crystal; symmetry; functional; result
In2AlAsSb2; No. 119; GGA-PBEsol; conventional cell volume (Z = 2) 367.7 Å³
Ca2MgV4Si8O22F2; No. 12; r2SCAN+U; cell volume V (Z = 2) 929.8 Å³